DFT results

| Formula | Space group | Method | Result |
|---|---|---|---|
| CaAg2GeS4 | I-42m | r²SCAN | cell volume V (Z = 2) 381.3 Å³; volume per atom 23.83 Å³ |
| Pd2BeSi | P21 | r²SCAN | conventional cell volume 101.1 Å³; number of atoms in the cell 8; volume per atom 12.64 Å³ |
| CdCuGe2P4 | I-4, No. 82 | GGA-PBEsol | volume of the conventional unit cell 322.7 Å³; number of formula units Z 2; volume per atom 20.17 Å³ |
| TiPtAg | P2/m, No. 10 | PET-OMat-S (machine-learned potential) | volume of the conventional unit cell (Z = 2) 98.25 Å³ |